First-principles data

Crystal	Space group	System	Theory	Surface IP [eV]
tetragonal C1 Si5(100) surface	I4̄m2	d_slab = 5.3 Å, hydrogen termination	DFT-r2SCAN	4.24